Calculated properties

[PET-OMat-S (machine-learned potential)] Cl2Cs (C2/m, monoclinic): min. optical phonon freq. at Γ (imag. as negative) = 21.38 1/cm
[DFT-r2SCAN] MgCd3S3Se (P3m1): min. optical phonon freq. at Γ (imag. as negative) = 32.46 1/cm, ε_∞ (isotropic average) = 5.139, zero-frequency electronic refractive index (directional average) = 2.267
[DFT-HSE06] Ga3AlPAs3 (P3m1), +1% biaxial strain in the (0001) plane: min. optical phonon freq. at Γ (imag. as negative) = 53.30 1/cm
[DFT-r2SCAN] LiNaTe2Zn (P3m1, trigonal): min. optical phonon freq. at Γ (imag. as negative) = 53.80 1/cm, ε_∞ (isotropic average) = 6.011, zero-frequency electronic refractive index (directional average) = 2.452
[PET-OMAD-S (machine-learned potential)] Tl6WO12 (R-3): min. optical phonon freq. at Γ (imag. as negative) = -36.81 1/cm
[DFT-HSE06] ordered Mg0.25Zn0.75S (R3m, rhombohedral), fixed MgZn3Se4 cell: min. optical phonon freq. at Γ (imag. as negative) = 55.57 1/cm
[PET-OMAD-S (machine-learned potential)] NbTa4W (C2/m, monoclinic), -0.8% (010) biaxial strain: min. optical phonon freq. at Γ (imag. as negative) = 94.31 1/cm
[PET-OMAD-S (machine-learned potential)] Al3GaN2P2 (P3m1, trigonal): min. optical phonon freq. at Γ (imag. as negative) = 77.60 1/cm